DFT results

We ran a model fitted to full electron-phonon transport (PBEsol, on bands fitted to HSE06's) on WSe2 in R3m and found that its peak directionally averaged thermoelectric power factor for holes, predicted by a model fit to full matrix elements is 30 μW/(cm K²). We ran a model fitted to full electron-phonon transport (PBEsol, on bands fitted to HSE06's, with spin-orbit coupling) on ZnBe3Te4 in P-43m (carriers: holes) and found that its peak directionally averaged thermoelectric power factor for holes, predicted by a model fit to full matrix elements is 18 μW/(cm K²).